MgAl2S4 on In2Se3-oct
functional: r2SCAN+rVV10 with HSE06 band edges
remark: unreliable, as it has next to no gap; this method failed a lab check: barrier for holes
band offset VBM(In<sub>2</sub>Se<sub>3</sub>-oct) − VBM(MgAl<sub>2</sub>S<sub>4</sub>): -0.550 eV

Pca2<sub>1</sub> ZrO<sub>2</sub> (100) with a P-6m2 MoP (10-10) overlayer
functional: r2SCAN+rVV10
remark: this method failed a lab check: work of separation
W<sub>sep</sub>: 0.852 J/m^2

CaRuVO6 [P-31c]
functional: HSE
calculated minimum direct band gap: 2.46 eV

BaMgP2O7 [P21/c], holes
functional: r2SCAN + SOC
remark: The holes are so heavy that they may hop rather than move in bands, which the calculation assumes
maximum S²σ/τ at room temperature: 4.0 ×10¹⁰ W/(m K² s)
maximum S²σ/τ at 600 K: 5.1 ×10¹⁰ W/(m K² s)
maximum S²σ/τ at 900 K: 5.4 ×10¹⁰ W/(m K² s)

CaAlLaGa [F-43m, no. 216], with the lattice vectors of CaMgLaGa
functional: vdW-DF-C09
density of states N(E) averaged over approximately E<sub>F</sub> ± 0.2 eV: 0.780 states/eV per atom
⟨v<sub>F</sub>⟩: 4.529 10⁵ m/s

pentavanadium octasulfide [P312, no. 149]
functional: r2SCAN+rVV10
minimum V–S interatomic distance: 2.34 Å

Cd<sub>3</sub>In<sub>2</sub>Br<sub>8</sub> [C2/m, no. 12]
functional: r2SCAN+rVV10
energy above the convex hull: 47 meV atom⁻¹
cohesive energy: 2.53 eV per atom
density ρ: 4.67 g/cm³

ordered In<sub>0.2</sub>Ga<sub>0.8</sub>P<sub>0.4</sub>As<sub>0.6</sub> [R3m, no. 160], (0001) plane strained biaxially by +1.2%
functional: r²SCAN
lowest zone-centre optic mode frequency (negative when imaginary): 43.82 1/cm

RbBaAsS<sub>4</sub> [P2<sub>1</sub>/m, no. 11]
functional: r2SCAN+rVV10
shear modulus G: 10.6 GPa
Young modulus: 26.6 GPa
Poisson ratio (ν): 0.25
density ρ: 3.48 g/cm³
bulk modulus: 16.7 GPa
universal elastic anisotropy (A<sub>U</sub>): 1.4

FeCoGa [I4mm, no. 107], (110) facet, outermost layer FeCoGa, subsurface FeCoGa
functional: r²SCAN
surface energy: 1.58 J/m^2

Mn<sub>3</sub>S<sub>4</sub> [Fd-3m, no. 227]
functional: r²SCAN
atomic volume: 18.9 Å3/atom

YNi2B2C [I4/mmm]
functional: r²SCAN
highest phonon energy ħω_max: 160 meV